Task: estimate the HSE result for Ti₇O₁₁N₂ (space group C2/m).
Answer: magnetic moment 0.00 μB per formula unit

Q: What does r2SCAN+rVV10 give for CdBeSi2Se6 (space group C222)?
A: The M_tot per f.u. is 0.00 Bohr magnetons.